Calculated properties

DFT-r2SCAN run on BaRhInSn [#160] finished: 11 component of the elastic stiffness tensor in Voigt notation = 104 GPa, 12 component of the elastic stiffness tensor in Voigt notation = 55.1 GPa, 13 component of the elastic stiffness tensor in Voigt notation = 37.7 GPa, 33 component of the elastic stiffness tensor in Voigt notation = 62.0 GPa, 44 component of the elastic stiffness tensor in Voigt notation = 25.3 GPa, 14 component of the elastic stiffness tensor in Voigt notation = -2.3 GPa
DFT-r2SCAN run on Re3P4 [#12] finished: Re 5d projected DOS at the Fermi level (states/eV per Re atom) = 0.61, P 3p projected DOS at the Fermi level (states/eV per P atom) = 0.13
DFT-PBEsol run on Mg2Mo3O8 [P63mc], Te substituting for Mg (4-fold site), 1 in 4 (remark: doubtful: this method may have relaxed the cell to another structure than the given one) finished: substitutional energy = 7.68 eV
DFT-r2SCAN run on AlSbO4 [I41md] finished: electric field gradient Vzz at Al = -0.58 ×10²¹ V/m², asymmetry parameter of the electric field gradient at Al = 0.58, magnitude of CQ(Al) = 2.07 MHz, highest nuclear quadrupole resonance frequency of aluminum = 0.587 MHz, electric field gradient Vzz at Sb = -5.92 ×10²¹ V/m², asymmetry parameter of the electric field gradient at Sb = 0.84
DFT-HSE06 run on Sr4TaTi3O12 [Im-3m], neutral O vacancy (next to 1 Ta and 1 Ti), 40-atom cell, from the pure elements (remark: doubtful: it includes the strain energy of another functional's geometry) finished: formation enthalpy = 6.43 eV
revTPSS run on Co3Si [#194] finished: D_calc = 8.46 g/cc, total DOS at the Fermi energy = 1.02 per eV per atom
r²SCAN+rVV10 run on AgAlCl5 [#15], at T = 300 K finished: phonon frequency below which 50% of the heat is carried = 33 1/cm, phonon frequency below which 90% of the heat is carried = 211 1/cm
DFT-HSE06 run on YScCSe [P-3m1] finished: calculated band gap = 0.27 eV
DFT-r2SCAN run on Cu3Si [#59] finished: Cu 3d projected DOS at the Fermi level (states/eV per Cu atom) = 0.097, Si 3p projected DOS at the Fermi level (states/eV per Si atom) = 0.41
DFT-r2SCAN run on BaGd2PtO5 [#127], at T = 600 K finished: phonon frequency below which 50% of the heat is carried = 65 1/cm, phonon frequency below which 90% of the heat is carried = 386 1/cm
DFT-r2SCAN run on AgPuF5 [#15] finished: net magnetization = 0.46 T
DFT-HSE06 run on a-Sn33.33O66.67, P_{O} defect (remark: this method missed its lab check; a learned potential made the glass; only 3 of 6 sites gave a value) finished: spread (1σ) across sites of the vertical defect level above Ev for charge -1 to 0 = 0.42 eV